formula	space group	method	result
Pd₈Ga₂Sn	C2/m	DFT-r2SCAN	cell volume 337.3 Å³; number of formula units Z 2; volume per atom 15.33 Å³
Hf₃W₅Se₁₀Cl₆F₆	Amm2	r²SCAN+rVV10	volume of the conventional unit cell (Z = 2) 1400 Å³
ScCuSe2	P3m1	MACE-MPA-0 (machine-learned potential)	unit cell volume (4 atoms) 85.70 Å³
YVO₄	I4₁/amd	r²SCAN-L	unit cell volume (24 atoms) 320.3 Å³; volume per atom 13.35 Å³
YAu₂Si₂	I4/mmm	DFT-r2SCAN	cell volume V 183.7 Å³; number of formula units Z 2; volume per atom 18.37 Å³
LaMnHfO₅	P31m	r²SCAN+U	unit cell volume (Z = 3) 312.5 Å³
Mn₂STe	Cm	optB88-vdW	unit cell volume 189.1 Å³; number of formula units Z 2; volume per atom 23.64 Å³
CdCl₂	R3̄m	PBE+D3(BJ)	unit cell volume (hexagonal axes) 225.1 Å³; number of atoms in the cell 9